Task: estimate the r²SCAN result for Np3NaRb2O12 (R-3m).
Answer: formation energy relative to the convex hull 66 meV/atom, cohesion energy 5.33 eV atom⁻¹, crystallographic density D_x 5.62 g/cm3 and formation energy with SOC -2.617 eV atom⁻¹

Q: What does r²SCAN give for PaMnLiS4 (Imma)?
A: The formation energy relative to the convex hull is 9 meV/atom, the cohesion energy is 4.83 eV atom⁻¹, the crystallographic density D_x is 4.45 g/cm3 and the formation energy with SOC is -1.554 eV atom⁻¹.

Task: estimate the r²SCAN result for MgSO4 (Pmn21).
Answer: formation energy relative to the convex hull 27 meV/atom, cohesion energy 4.77 eV atom⁻¹ and crystallographic density D_x 3.11 g/cm3
As measured, MgSO4 (phase not stated) has a cohesive energy of 2708.1 kJ/mol, or 4.6779 eV per atom (298.15 K, atomisation enthalpy at 298 K) and a density of 2.96 g/cm³.

Task: estimate the r2SCAN+rVV10 result for ICl3 (P-1).
Answer: formation energy relative to the convex hull 0.0 meV/atom, cohesion energy 1.70 eV atom⁻¹, crystallographic density D_x 3.28 g/cm3 and formation energy with SOC -0.358 eV atom⁻¹
When it is measured, the density is 3117 kg/m³, or 3.117 g/cm³ (288 K) and the formation enthalpy is -88.5 kJ/mol, or -0.229 eV/atom (298 K).